Calculated properties

r²SCAN with the coupling to phonons predicts that monoclinic CuSc3Ge3 [C2/m, no. 12] has an electronic heat capacity coefficient calculated with r2SCAN, after any correction for spin-orbit interaction of 8.11 mJ/(mol K²).

DFT (PBEsol) predicts that orthorhombic PdRb2Cl2FBr [Amm2, no. 38] has a mean electronic dielectric constant ε∞ of 2.834 and a static refractive index n(0) averaged over directions of 1.683.